| formula | space group | functional | unit cell volume (Z = 4) [Å³] |
|---|---|---|---|
| NiB | Pnma | revTPSS | 62.72 |